[DFT-r2SCAN] Li2MgHgF6 (R3), +1% uniaxial strain along [0001]: lowest zone-center optical phonon frequency (negative if imaginary) = 99.82 cm^-1, ε∞ (isotropic average) = 2.388, n∞ (orientational average) = 1.545, double refraction (ne − no) = -0.015
[DFT-r2SCAN] orthorhombic Al4CuCa (#63): imaginary part of the interband dielectric function at 0.5 eV = 72, imaginary part of the interband dielectric function at 0.75 eV = 53, imaginary part of the interband dielectric function at 1 eV = 39, imaginary part of the interband dielectric function at 1.25 eV = 33, imaginary part of the interband dielectric function at 1.5 eV = 29, imaginary part of the interband dielectric function at 2 eV = 33
[DFT-r2SCAN] rhombohedral Hf4C2Bi (#166): reflectance at 450 nm = 33 %, reflectance at 550 nm = 48 %, reflectance at 633 nm = 55 %, reflectance at 650 nm = 58 %
[DFT-PBEsol] B2 AgSc: highest Γ-point phonon frequency of the simulation cell = 209.2 cm^-1, ν_VRH = 0.342, speed of sound (longitudinal, polycrystalline) = 4.542 km s⁻¹, vt (polycrystal) = 2.227 km s⁻¹, Debye temperature (elastic) = 277.3 K
[r2SCAN+U] tetragonal Cu3Sr2O4Cl2 (#139): net magnetic moment μ = 0.1 μ_B/atom
[DFT-r2SCAN] orthorhombic RuFeV6 (#65): elastic modulus c44 = 138 GPa, elastic modulus c55 = 66.4 GPa, elastic modulus c66 = 66.8 GPa
[r2SCAN+U shifted to the HSE06 gap] PbUCl6 (P-31c): no(589 nm) = 1.90, refractive index along the c axis at 589 nm = 1.92
[r2SCAN+U shifted to the HSE06 gap] trigonal Ta2MnBa3O9 (#164): direct absorption edge (α = 1 μm⁻¹) = 3.96 eV, calculated optical absorption onset relative to Eg = 0.43 eV, direct absorption edge (α = 10 μm⁻¹) = 5.27 eV, 589 nm absorption coefficient due to k-conserving transitions = 0.00 per μm, theoretical maximum power conversion efficiency of a 0.5 μm thick solar cell from direct absorption = 0.1 %